Computed values

crystal, functional, remark, density [g/cm³]
amorphous Ge30Se70, r²SCAN+rVV10, a learned potential made the glass, 4.05